First-principles data

ordered Cs$_{0.5}$Li$_{0.5}$F (Pnma, #62) by r2SCAN -> magnetization M 0.0 μB/atom
AlGaU (P6/mmm, #191) by r2SCAN -> density ρ 8.71 g/cm³, formation energy with respect to competing phases 75 meV atom⁻¹, cohesive energy of the solid 4.23 eV per atom, density of states at the Fermi energy 0.80 per eV per atom
MnLiF$_{4}$ (I4$_{1}$md, #109) by r2SCAN -> maximum on-site magnetic moment 3.25 μB, magnetization 0.70 T, ferromagnetic stabilization energy relative to the lowest competing magnetic order 2.8 meV per magnetic atom
CuMg2Mn3O8 (Cm) by r2SCAN -> density ρ 4.68 g/cm³, cohesive energy of the solid 5.01 eV per atom